Computed values

- Ti6In2S [P-62m]: r²SCAN (remark: metallic, and in good metals electrons carry most of the heat) bulk-to-shear modulus ratio 2.36, compressional wave velocity 5.60 km s⁻¹, sound velocity vT (shear mode) 2.91 km s⁻¹, vm 3.26 km s⁻¹, Debye temperature TD 375 K, minimum lattice thermal conductivity κ_min 0.95 W/(m·K)
- Cr3Co4Zn [R-3m]: PBEsol+DMFT calculated bandgap 0.00 eV
- SrCu2GeSe4 [Ama2], Cu_Sr: r2SCAN with HSE06 band edges (1-/0) CTL above the VBM 0.09 eV, (1-/0) CTL below the CBM 1.61 eV
- GaAl2P3 [Immm], on the lattice of GaAl2As3: r²SCAN ⟨dNN⟩ 2.606 Å, ⟨d⟩ from the P site to its 6 NNs 2.646 Å
- AgPt2Se3 [P-3m1]: r²SCAN electron effective mass in the ab plane 0.16 mₑ, me*[001] 0.45 mₑ
- TlMnGe2Br8 [P-1]: r2SCAN+U+rVV10 average QTAIM atomic volume of Tl 33.2 Å³, average QTAIM atomic volume of Mn 11.0 Å³, average QTAIM atomic volume of Ge 20.8 Å³, average QTAIM atomic volume of Br 35.0 Å³
- MgZrPtAu [F-43m], 197Au Mössbauer spectrum: r²SCAN Mössbauer quadrupole splitting of gold 0.00 mm/s
- Mg2SnCdSe4 [C2/m], +1.5% biaxial strain in (010), no Poisson relaxation: GGA-PBEsol energy relative to the unstrained structure 4.266 meV per atom, mean in-plane stress σ∥ (positive = tensile) 2.070 GPa
- orthorhombic YbPdSn: r²SCAN real part of the dielectric function at 633 nm -2.5, optical dielectric constant (imaginary part, 633 nm) 13
- BaMgPF [P4/nmm]: r²SCAN square root of the per-axis mean-square displacement (MSD) of Ba at 298 K 0.097 Å, square root of the per-axis mean-square displacement (MSD) of Mg at 298 K 0.092 Å, square root of the per-axis mean-square displacement (MSD) of P at 298 K 0.090 Å, square root of the per-axis mean-square displacement (MSD) of F at 298 K 0.111 Å
- MoN [P63/mmc], Zn_Mo (site 1 of 2), x_Zn = 25%: r²SCAN lattice parameter a 2.873 Å, c-axis lattice parameter 11.11 Å, average nearest-neighbor distance at the 6-coordinate dopant site 2.184 Å, atomic volume change ΔΩ/Ω0 -0.621 %
- ScInAlN3 [C2/c]: LDA calculated bandgap 1.84 eV
- Mn4HgGaC2 [P-6m2], ferromagnetic: RPA@PBEsol (remark: doubtful: it includes the strain energy of another functional's geometry) ΔHf -0.08 eV atom⁻¹
- Sn2HfGeP4 [Cm]: GGA-PBEsol electron effective mass 0.55 mₑ
- 1T-HfTe2: LDA (remark: doubtful) mean density of states in a window of roughly ±0.4 eV centred on EF 0.270 states/eV per atom
- ScMg2 [I4/mmm]: r²SCAN bandwidth of hyperbolic dispersion 0.00 eV, average interband contribution to Im(ε) in the 800–2500 nm range 31